First-principles data

AlGa2P3 (space group Cm)
functional: PET-OMat-S+D3(BJ) (machine-learned potential)
unit cell volume (24 atoms): 484.8 Å³

PbCdI4 (space group P3m1)
functional: revPBE+D3(BJ)
unit cell volume: 226.0 Å³
number of formula units Z: 1

Ni4MgAs2 (space group P42/mnm)
functional: DFT-r2SCAN
unit cell volume (14 atoms): 186.1 Å³

ordered CsCu3STe0.5Se0.5 (space group Cm)
functional: PET-OMAD-S (machine-learned potential)
unit cell volume (24 atoms): 682.5 Å³

VCrRb2Cl6 (space group I4/m)
functional: r2SCAN+U+rVV10
unit cell volume: 494.0 Å³
number of atoms in the cell: 20

Ga4CdP4S (space group R3m)
functional: DFT-r2SCAN
unit cell volume (hexagonal axes): 633.3 Å³
number of formula units Z: 3
volume per atom: 21.11 Å³

Ni2PtFe6 (space group C2/m)
functional: PET-OMat-S (machine-learned potential)
unit cell volume: 217.2 Å³
number of formula units Z: 2
volume per atom: 12.07 Å³

VInTe2O8 (space group P21/c)
functional: r2SCAN+rVV10
unit cell volume (48 atoms): 665.3 Å³

Ag4HfSc5 (space group P4/mmm)
functional: DFT-PBEsol
unit cell volume (10 atoms): 199.0 Å³

CaHfO3 (space group R-3)
functional: DFT-r2SCAN
unit cell volume (hexagonal axes, 30 atoms): 404.7 Å³
volume per atom: 13.49 Å³

Al
functional: r2SCAN+D3(BJ)
unit cell volume (4 atoms): 62.33 Å³

W2MoN3 (space group Cm)
functional: DFT-r2SCAN
unit cell volume (12 atoms): 121.9 Å³